Calculations on GdOBr in P4/nmm with r2SCAN+rVV10 yield a one-dimensional rms displacement of Gd atoms at 298 K of 0.082 Å, a one-dimensional rms displacement of O atoms at 298 K of 0.087 Å and a one-dimensional rms displacement of Br atoms at 298 K of 0.110 Å.
With r2SCAN, we obtain for V3Zn2N (vanadium zinc nitride) in #213 a one-dimensional rms displacement of V atoms at 298 K of 0.056 Å, a one-dimensional rms displacement of Zn atoms at 298 K of 0.064 Å and a one-dimensional rms displacement of N atoms at 298 K of 0.062 Å.
Calculations on Rb3TaS4 (rubidium tantalum sulfide) in #62 with r2SCAN+rVV10 yield a one-dimensional rms displacement of Rb atoms at 298 K of 0.172 Å, a one-dimensional rms displacement of Ta atoms at 298 K of 0.124 Å and a one-dimensional rms displacement of S atoms at 298 K of 0.160 Å.
Calculations on B6 O18 Pb8 Zn1 in #148 with r2SCAN yield a one-dimensional rms displacement of Pb atoms at 298 K of 0.122 Å, a one-dimensional rms displacement of Zn atoms at 298 K of 0.106 Å, a one-dimensional rms displacement of B atoms at 298 K of 0.112 Å and a one-dimensional rms displacement of O atoms at 298 K of 0.137 Å.
Calculations on Ho(OH)2Cl in P21/m with r2SCAN+rVV10 yield a one-dimensional rms displacement of Ho atoms at 298 K of 0.079 Å, a one-dimensional rms displacement of O atoms at 298 K of 0.088 Å, a one-dimensional rms displacement of H atoms at 298 K of 0.161 Å and a one-dimensional rms displacement of Cl atoms at 298 K of 0.106 Å.
Calculations on BeIn2Se4 in I-42m with r2SCAN+rVV10 yield a one-dimensional rms displacement of Be atoms at 298 K of 0.119 Å, a one-dimensional rms displacement of In atoms at 298 K of 0.109 Å and a one-dimensional rms displacement of Se atoms at 298 K of 0.109 Å.
With r2SCAN, we obtain for TiSnO4 (titanium tin oxide) in #109 a one-dimensional rms displacement of Ti atoms at 298 K of 0.085 Å, a one-dimensional rms displacement of Sn atoms at 298 K of 0.058 Å and a one-dimensional rms displacement of O atoms at 298 K of 0.073 Å.
With r2SCAN, we obtain for B11 TiAu in #129 a one-dimensional rms displacement of Ti atoms at 298 K of 0.070 Å and a one-dimensional rms displacement of Au atoms at 298 K of 0.077 Å.
With r2SCAN+rVV10, we obtain for yttrium(III) telluride in #12 a one-dimensional rms displacement of Y atoms at 298 K of 0.103 Å and a one-dimensional rms displacement of Te atoms at 298 K of 0.104 Å.
With r2SCAN+rVV10, we obtain for spinel CuCr2Te4 a one-dimensional rms displacement of Cu atoms at 298 K of 0.104 Å, a one-dimensional rms displacement of Cr atoms at 298 K of 0.093 Å and a one-dimensional rms displacement of Te atoms at 298 K of 0.093 Å.
Calculations on Fr3V2Br9 (francium vanadium bromide) in #194 with r2SCAN+U+rVV10 yield a one-dimensional rms displacement of Fr atoms at 298 K of 0.161 Å, a one-dimensional rms displacement of V atoms at 298 K of 0.133 Å and a one-dimensional rms displacement of Br atoms at 298 K of 0.152 Å.
With r2SCAN, we obtain for Ir1 P1 Te1 in #61 a one-dimensional rms displacement of Ir atoms at 298 K of 0.052 Å, a one-dimensional rms displacement of P atoms at 298 K of 0.059 Å and a one-dimensional rms displacement of Te atoms at 298 K of 0.057 Å.
With r2SCAN, we obtain for yttrium oxyfluoride in #62 a one-dimensional rms displacement of Y atoms at 298 K of 0.063 Å, a one-dimensional rms displacement of O atoms at 298 K of 0.073 Å and a one-dimensional rms displacement of F atoms at 298 K of 0.085 Å.
Calculations on iron diantimonide in #58 with r2SCAN yield a one-dimensional rms displacement of Fe atoms at 298 K of 0.071 Å and a one-dimensional rms displacement of Sb atoms at 298 K of 0.077 Å.
With r2SCAN, we obtain for PdGaCrO6 (palladium gallium chromium oxide) in #102 a one-dimensional rms displacement of Pd atoms at 298 K of 0.048 Å, a one-dimensional rms displacement of Ga atoms at 298 K of 0.062 Å, a one-dimensional rms displacement of Cr atoms at 298 K of 0.058 Å and a one-dimensional rms displacement of O atoms at 298 K of 0.069 Å.
With r2SCAN, we obtain for Sr2ScAlO5 in Ima2 a one-dimensional rms displacement of Sr atoms at 298 K of 0.086 Å, a one-dimensional rms displacement of Sc atoms at 298 K of 0.069 Å, a one-dimensional rms displacement of Al atoms at 298 K of 0.065 Å and a one-dimensional rms displacement of O atoms at 298 K of 0.091 Å.